| crystal | space group | theory | result |
|---|---|---|---|
| Ag7Te3S | Cm | r²SCAN | energy above hull 49 meV/atom; cohesive energy 2.77 eV/atom; states at Fermi level 0.38 per eV per atom; unenhanced Sommerfeld coefficient 9.8 mJ/(mol K²); density 7.28 g/cm³; formation energy with spin-orbit coupling -0.052 eV/atom |
| PtAu2Ga2Sn2 | C2/m | r²SCAN | energy above hull 95 meV/atom; cohesive energy 3.78 eV/atom; states at Fermi level 0.36 per eV per atom; unenhanced Sommerfeld coefficient 6.02 mJ/(mol K²); density 11.22 g/cm³; formation energy with spin-orbit coupling -0.247 eV/atom |
| Ti4Cr2Ga3C3 | C2/c | r²SCAN | energy above hull 56 meV/atom; cohesive energy 5.37 eV/atom; states at Fermi level 0.36 per eV per atom; unenhanced Sommerfeld coefficient 10.2 mJ/(mol K²); density 5.89 g/cm³ |
| Y2PtZn | Fm-3m | r²SCAN | energy above hull 41 meV/atom; cohesive energy 4.69 eV/atom; states at Fermi level 0.45 per eV per atom; unenhanced Sommerfeld coefficient 4.28 mJ/(mol K²); density 8.39 g/cm³; formation energy with spin-orbit coupling -0.835 eV/atom |
| La2RuAuC | P4/mmm | r²SCAN | energy above hull 27 meV/atom; cohesive energy 5.56 eV/atom; states at Fermi level 0.47 per eV per atom; unenhanced Sommerfeld coefficient 5.50 mJ/(mol K²); density 8.80 g/cm³; formation energy with spin-orbit coupling -0.525 eV/atom |
| CrRhGa2 | Fm-3m | r²SCAN | energy above hull 37 meV/atom; cohesive energy 4.06 eV/atom; states at Fermi level 0.47 per eV per atom; unenhanced Sommerfeld coefficient 4.44 mJ/(mol K²); density 8.76 g/cm³ |
| CrPt6Al | P4/mmm | r²SCAN | energy above hull 17 meV/atom; cohesive energy 5.66 eV/atom; states at Fermi level 1.08 per eV per atom; unenhanced Sommerfeld coefficient 20.32 mJ/(mol K²); density 17.54 g/cm³; formation energy with spin-orbit coupling -0.499 eV/atom |
| SrMg2Ga | Cmcm | r²SCAN | energy above hull 6 meV/atom; cohesive energy 2.30 eV/atom; states at Fermi level 0.48 per eV per atom; unenhanced Sommerfeld coefficient 4.52 mJ/(mol K²); density 3.23 g/cm³ |
| PdCu3Zn4 | I4/mmm | r²SCAN | energy above hull 11 meV/atom; cohesive energy 2.93 eV/atom; states at Fermi level 0.24 per eV per atom; unenhanced Sommerfeld coefficient 4.56 mJ/(mol K²); density 9.00 g/cm³ |
| RhIr2Sn4 | R-3m | r²SCAN | energy above hull 43 meV/atom; cohesive energy 4.97 eV/atom; states at Fermi level 0.36 per eV per atom; unenhanced Sommerfeld coefficient 5.95 mJ/(mol K²); density 11.26 g/cm³; formation energy with spin-orbit coupling -0.285 eV/atom |
| Y6Fe2Sn | Immm | r²SCAN | energy above hull 70 meV/atom; cohesive energy 4.34 eV/atom; states at Fermi level 0.75 per eV per atom; unenhanced Sommerfeld coefficient 15.93 mJ/(mol K²); density 5.32 g/cm³; formation energy with spin-orbit coupling -0.193 eV/atom |
| Mn2Ni2IrPtAl2 | P-4m2 | r²SCAN | energy above hull 26 meV/atom; cohesive energy 5.14 eV/atom; states at Fermi level 0.45 per eV per atom; unenhanced Sommerfeld coefficient 8.40 mJ/(mol K²); density 10.47 g/cm³; formation energy with spin-orbit coupling -0.665 eV/atom |
| Sr2Pt3CuZn4 | P-4m2 | r²SCAN | energy above hull 25 meV/atom; cohesive energy 3.66 eV/atom; states at Fermi level 0.35 per eV per atom; unenhanced Sommerfeld coefficient 8.2 mJ/(mol K²); density 9.35 g/cm³; formation energy with spin-orbit coupling -0.595 eV/atom |
| Mg3Ti3In2 | Amm2 | r²SCAN | energy above hull 48 meV/atom; cohesive energy 3.11 eV/atom; states at Fermi level 0.37 per eV per atom; unenhanced Sommerfeld coefficient 6.96 mJ/(mol K²); density 4.67 g/cm³ |
| Fe2PtCu | I4/mmm | r²SCAN | energy above hull 57 meV/atom; cohesive energy 4.86 eV/atom; states at Fermi level 0.57 per eV per atom; unenhanced Sommerfeld coefficient 5.40 mJ/(mol K²); density 11.92 g/cm³; formation energy with spin-orbit coupling -0.130 eV/atom |
| Ba2AmOsO6 | Fm-3m | r²SCAN | energy above hull 0.0 meV/atom; cohesive energy 5.73 eV/atom; states at Fermi level 0.08 per eV per atom; unenhanced Sommerfeld coefficient 1.9 mJ/(mol K²); density 8.80 g/cm³; formation energy with spin-orbit coupling -2.607 eV/atom |
| YNi3Si2 | C2/m | r²SCAN | energy above hull 0.0 meV/atom; cohesive energy 5.34 eV/atom; states at Fermi level 0.47 per eV per atom; unenhanced Sommerfeld coefficient 6.66 mJ/(mol K²); density 6.39 g/cm³ |
| LaHfPd4Al2 | P-6m2 | r²SCAN | energy above hull 31 meV/atom; cohesive energy 5.07 eV/atom; states at Fermi level 0.68 per eV per atom; unenhanced Sommerfeld coefficient 12.88 mJ/(mol K²); density 8.83 g/cm³; formation energy with spin-orbit coupling -0.839 eV/atom |
| CsNb6S8 | P-3 | r²SCAN | energy above hull 0.0 meV/atom; cohesive energy 5.55 eV/atom; states at Fermi level 0.14 per eV per atom; unenhanced Sommerfeld coefficient 4.8 mJ/(mol K²); density 5.55 g/cm³ |
| La3Pt2ZnIn3 | P-62m | r²SCAN | energy above hull 0.0 meV/atom; cohesive energy 4.47 eV/atom; states at Fermi level 0.38 per eV per atom; unenhanced Sommerfeld coefficient 8.10 mJ/(mol K²); density 9.28 g/cm³; formation energy with spin-orbit coupling -0.925 eV/atom |
| Mn2PdAl3 | P4/mmm | r²SCAN | energy above hull 26 meV/atom; cohesive energy 4.05 eV/atom; states at Fermi level 0.40 per eV per atom; unenhanced Sommerfeld coefficient 5.70 mJ/(mol K²); density 5.89 g/cm³ |
| Ti2AuAl3 | P63/mmc | r²SCAN | energy above hull 0.0 meV/atom; cohesive energy 4.44 eV/atom; states at Fermi level 0.61 per eV per atom; unenhanced Sommerfeld coefficient 8.70 mJ/(mol K²); density 6.45 g/cm³; formation energy with spin-orbit coupling -0.531 eV/atom |
| Rb4HgBr7 | C2/m | r2SCAN+rVV10 | energy above hull 78 meV/atom; cohesive energy 2.62 eV/atom; states at Fermi level 0.05 per eV per atom; unenhanced Sommerfeld coefficient 1.3 mJ/(mol K²); density 3.99 g/cm³; formation energy with spin-orbit coupling -1.412 eV/atom |
| Y2MgRu2 | P4/mbm | r²SCAN | energy above hull 68 meV/atom; cohesive energy 4.72 eV/atom; states at Fermi level 0.71 per eV per atom; unenhanced Sommerfeld coefficient 8.35 mJ/(mol K²); density 6.37 g/cm³ |
| Ca4Ni3Bi8 | P-4m2 | r2SCAN+rVV10 | energy above hull 66 meV/atom; cohesive energy 3.38 eV/atom; states at Fermi level 0.60 per eV per atom; unenhanced Sommerfeld coefficient 21.1 mJ/(mol K²); density 8.45 g/cm³; formation energy with spin-orbit coupling -0.435 eV/atom |
| VFe4Au | F-43m | r²SCAN | energy above hull 79 meV/atom; cohesive energy 4.48 eV/atom; states at Fermi level 0.68 per eV per atom; unenhanced Sommerfeld coefficient 9.54 mJ/(mol K²); density 9.88 g/cm³; formation energy with spin-orbit coupling -0.029 eV/atom |
| CuGe2Se4 | P-42m | r2SCAN+rVV10 | energy above hull 88 meV/atom; cohesive energy 3.50 eV/atom; states at Fermi level 0.34 per eV per atom; unenhanced Sommerfeld coefficient 5.60 mJ/(mol K²); density 5.22 g/cm³ |
| Ca2MgN | R-3m | r²SCAN | energy above hull 59 meV/atom; cohesive energy 3.30 eV/atom; states at Fermi level 0.31 per eV per atom; unenhanced Sommerfeld coefficient 2.88 mJ/(mol K²); density 2.05 g/cm³ |
| Nb15Rh | Pm-3m | r²SCAN | energy above hull 0.0 meV/atom; cohesive energy 6.46 eV/atom; states at Fermi level 1.04 per eV per atom; unenhanced Sommerfeld coefficient 39.4 mJ/(mol K²); density 8.79 g/cm³ |
| La3InTe2 | Immm | r2SCAN+rVV10 | energy above hull 26 meV/atom; cohesive energy 4.82 eV/atom; states at Fermi level 0.30 per eV per atom; unenhanced Sommerfeld coefficient 4.26 mJ/(mol K²); density 6.34 g/cm³; formation energy with spin-orbit coupling -1.432 eV/atom |
| Mg2CuAu9 | P4/mmm | r²SCAN | energy above hull 19 meV/atom; cohesive energy 3.45 eV/atom; states at Fermi level 0.29 per eV per atom; unenhanced Sommerfeld coefficient 8.3 mJ/(mol K²); density 15.45 g/cm³; formation energy with spin-orbit coupling -0.278 eV/atom |
| TbNi4Cd | F-43m | r²SCAN | energy above hull 0.0 meV/atom; states at Fermi level 0.49 per eV per atom; unenhanced Sommerfeld coefficient 6.96 mJ/(mol K²); density 9.94 g/cm³; net moment without 4f moments 0.64 μB per formula unit |